According to PBEsol, L12 PtAu3 (Pm-3m) has a volume of the conventional unit cell of 65.80 Å³ and a number of atoms in the cell of 4. According to PET-OMat-S (machine-learned potential), molybdenum monophosphide (MoP) (F$\bar{4}$3m) has a volume of the conventional unit cell of 159.0 Å³, a number of formula units Z of 4 and a volume per atom of 19.87 Å³. At the PET-OMAD-S (machine-learned potential) level, TaVO$_5$ (Pm) shows a volume of the conventional unit cell of 86.55 Å³ and a number of atoms in the cell of 7. At the PET-OMat-S (machine-learned potential) level, HfZrNi$_2$Si$_4$ (Pm) shows a volume of the conventional unit cell of 114.8 Å³ and a number of atoms in the cell of 8. According to EAM (force field), Ta6W5Co (Immm) has a volume of the conventional unit cell of 396.4 Å³, a number of formula units Z of 2 and a volume per atom of 16.52 Å³. At the HSE06 level, Ru3IrNiAl5 (No. 99) shows a volume of the conventional unit cell of 129.1 Å³ and a number of atoms in the cell of 10. At the PBEsol level, HfFe$_2$Pd$_9$ (P$\bar{3}$m1) (remark: not the ground state) shows a volume of the conventional unit cell of 174.8 Å³, a number of atoms in the cell of 12 and a volume per atom of 14.57 Å³. At the r2SCAN level, Li$_{17}$In$_{21}$O$_{40}$ (Cm) shows a volume of the conventional unit cell of 1763 Å³, a number of formula units Z of 2 and a volume per atom of 11.30 Å³. According to LDA, NaAgSe (P6$_3$/mmc) has a volume of the conventional unit cell of 124.3 Å³ and a number of atoms in the cell of 6. According to HISS, CaBe2Ge2-type UCo$_2$P$_2$ (remark: doubtful) has a volume of the conventional unit cell of 137.8 Å³ and a number of formula units Z of 2. According to r2SCAN+D3(BJ), YScH2ClI3 (P3m1) has a volume of the conventional unit cell of 374.7 Å³ and a number of atoms in the cell of 16. At the r2SCAN+rVV10 level, PtHgZn (I4mm) shows a volume of the conventional unit cell (6 atoms) of 99.66 Å³ and a volume per atom of 16.61 Å³.